Computed values

| formula | symmetry | system | method | remark | result |
|---|---|---|---|---|---|
| BaV$_2$O$_5$ | Pmmn | - | r2SCAN+U | - | V quadrupolar coupling magnitude 10.8 MHz; V NQR frequency ν$_{NQR}$ (highest line) 2.19 MHz |
| Cu$_6$Hf$_2$TaAs$_6$ | P-31m | - | PBEsol | - | volume per atom 16.4 Å^3/atom |
| Ti$_4$CO$_5$(100) surface | C2/m | t$_{film}$ = 6.1 Å | HISS | doubtful: it includes the strain energy of another functional's geometry | γ$_{surf}$ 0.77 J m⁻² |
| Cs$_6$RaI$_8$ | R-3 | - | r2SCAN+rVV10 | - | minimum radium–iodine bond distance d$_{min}$ 3.50 Å; minimum cesium–iodine bond distance d$_{min}$ 3.82 Å |